First-principles data

## hexagonal PdNi5 intermetallic (#187)
EAM (force field) results
volume of the unit cell: 70.57 Å³
number of formula units Z: 1

## orthorhombic platinum nickel germanide PtNiGe2 (#26)
PET-OMat-S (machine-learned potential) results
cell volume: 121.9 Å³
number of atoms in the cell: 8

## hexagonal Ga5C3N (#186)
PET-MAD-S 1.6 (machine-learned potential) results
cell volume V (Z = 2): 219.6 Å³
volume per atom: 12.20 Å³

## orthorhombic ordered NbMo0.5W0.5PtAl5 (#42)
DFT-r2SCAN results
unit cell volume (64 atoms): 977.3 Å³

## monoclinic Cu4Ag intermetallic (#12)
PET-OMat-S (machine-learned potential) results
unit cell volume (Z = 2): 130.4 Å³
volume per atom: 13.04 Å³

## rhombohedral scandium indium sulfide Sc3InS6 (#146)
r2SCANh results
volume of the conventional unit cell (hexagonal axes, 30 atoms): 641.4 Å³
volume per atom: 21.38 Å³

## orthorhombic vanadium germanide V5Ge (#65)
DFT-r2SCAN results
unit cell volume: 160.4 Å³
number of atoms in the cell: 12

## zinc-blende GaAs (F-43m)
OFR2 results
unit cell volume (Z = 4): 180.1 Å³
volume per atom: 22.51 Å³

## cubic radium actinium bismuth oxide Ra2AcBiO6 (#225)
DFT-HSE06 results
cell volume V: 728.8 Å³
number of formula units Z: 4

## tetragonal thallium silver telluride TlAgTe2 (#119)
rVV10 results
cell volume (Z = 2): 247.5 Å³
volume per atom: 30.94 Å³

## cubic BaSrCaWO6 (#216)
DFT-r2SCAN results
unit cell volume (40 atoms): 579.2 Å³

## monoclinic titanium tungsten carbide Ti5WC2 (#6)
DFT-PBEsol results
volume of the conventional unit cell: 110.8 Å³
number of formula units Z: 1

## monoclinic barium vanadium oxide BaV3O8 (#11)
DFT-r2SCAN results
unit cell volume: 322.8 Å³
number of formula units Z: 2

## WCo (Pmma)
DFT-r2SCAN results
unit cell volume: 51.25 Å³
number of atoms in the cell: 4

## TlInF6 (R-3)
SevenNet-0 (machine-learned potential) results
conventional cell volume (hexagonal axes): 399.0 Å³
number of formula units Z: 3

## monoclinic potassium lanthanum plutonium selenide K2LaPuSe4 (#10)
r2SCAN+rVV10 results
volume of the conventional unit cell: 247.5 Å³
number of atoms in the cell: 8